First-principles data

With HSE06, we obtain for LuTaO₄ (lutetium tantalate) [P2/c, No. 13] a volume of the unit cell of 148.7 Å³ and a number of atoms in the cell of 12.